Within DFT (r2SCAN), La2MgSiO6 [R-3, no. 148] is found to have a highest phonon frequency of 772 cm-1, a mean phonon frequency of 379 cm-1, a Debye temperature of the mean phonon frequency of 727 K, a widest phonon gap of 0 cm-1, a zero point energy of 70.5 meV/atom and an isochoric specific heat at 298 K of 0.434 J/(g K).
Within DFT (r2SCAN), Nb5Ga4 [P6_3/mcm, no. 193] is found to have a highest phonon frequency of 303 cm-1, a mean phonon frequency of 182 cm-1, a Debye temperature of the mean phonon frequency of 348 K, a widest phonon gap of 0 cm-1, a zero point energy of 33.8 meV/atom and an isochoric specific heat at 298 K of 0.282 J/(g K).